Calculated properties

PBEsol gives Ti3Hf in P63/mmc a unit cell volume of 143.1 Å³, a number of formula units Z of 2 and a volume per atom of 17.89 Å³.

r²SCAN+D3(BJ) gives C6H4BrNO3 in P2_1/c a cell volume V (Z = 4) of 707.6 Å³.

PBE gives O6Sr2TiV in P4/mmm a cell volume V (Z = 1) of 119.3 Å³.

r2SCAN gives CaNb15N16 in Fmm2 a unit cell volume of 1380 Å³ and a number of atoms in the cell of 128.

MACE-MPA-0 (machine-learned potential) predicts that AgAl3 in Pm-3m has a unit cell volume of 66.74 Å³ and a number of atoms in the cell of 4.

PBEsol predicts that Ba2LaLi3O7 in Pmmm has a unit cell volume (Z = 1) of 176.1 Å³.

TM predicts that Ba2ScSr in Pmmm has a unit cell volume of 180.6 Å³, a number of formula units Z of 1 and a volume per atom of 45.16 Å³.

optB86b-vdW predicts that AgSTl in Cmme has a unit-cell volume (12 atoms) of 294.6 Å³.

r2SCAN predicts that CuHfLi2O4 in I-4m2 has a conventional cell volume (16 atoms) of 155.5 Å³.

r2SCAN predicts that Au2LaPt in C2/c has a volume of the conventional unit cell of 346.4 Å³ and a number of formula units Z of 4.

r²SCAN+D3(BJ) gives C7H7IO4 in P-1 a conventional cell volume (Z = 2) of 430.6 Å³ and a volume per atom of 11.33 Å³.

r²SCAN+SOC gives Hf4Ru3Zn in P4/mmm a cell volume V (8 atoms) of 136.3 Å³ and a volume per atom of 17.04 Å³.

r²SCAN+D3 predicts that NiSi3Y in Cmmm has a conventional cell volume (Z = 4) of 319.8 Å³ and a volume per atom of 15.99 Å³.

PBE predicts that A15 Nb3Pb has a unit cell volume (8 atoms) of 154.7 Å³.

r2SCAN predicts that NbPY in Pnma has a unit-cell volume (Z = 4) of 230.0 Å³ and a volume per atom of 19.17 Å³.

MACE-MPA-0 (machine-learned potential) predicts that Cu6Sn5 in C2/c has a unit-cell volume of 804.9 Å³, a number of atoms in the cell of 44 and a volume per atom of 18.29 Å³.

r2SCAN gives H4NiTa5 in P-4m2 a volume of the conventional unit cell (10 atoms) of 111.4 Å³.

r²SCAN-L gives O4TaV in Pmc2_1 a unit cell volume (Z = 2) of 146.8 Å³ and a volume per atom of 12.23 Å³.

rMS-RPBEl gives Cd3S3TeZn in Pm a unit cell volume of 214.1 Å³ and a number of formula units Z of 1.

r2SCAN gives H6LiTa2 in C2/m a volume of the unit cell of 137.5 Å³ and a number of formula units Z of 2.

PBEsol predicts that lanthanum titanium trioxide in P3m1 has a conventional cell volume (5 atoms) of 64.23 Å³ and a volume per atom of 12.85 Å³.

r2SCAN predicts that GeSi2Sn3 in Cm has a unit cell volume (12 atoms) of 330.5 Å³.

HSE06 gives AlCu2GaS3Se in P1 a volume of the unit cell of 156.6 Å³, a number of formula units Z of 1 and a volume per atom of 19.57 Å³.

r2SCAN gives AsHNNaO2 in R-3 a unit-cell volume (hexagonal axes) of 1366 Å³ and a number of atoms in the cell of 108.